Computed values

Q: What does DFT-PBEsol give for YNiAl<sub>2</sub> (P4/mmm)?
A: The unit cell volume (4 atoms) is 69.33 Å³.

Q: What does PET-OMAD-S (machine-learned potential) give for TiB (Cmcm)?
A: The unit cell volume (Z = 4) is 83.17 Å³.

Task: estimate the DFT-HSE06 result for Li3Nb3Fe2OsSn3 (Imm2).
Answer: unit cell volume 350.2 Å³ and number of formula units Z 2

Q: What does TPSS give for Ba<sub>2</sub>AlNbO<sub>6</sub> (Pmm2)?
A: The unit cell volume (10 atoms) is 130.9 Å³.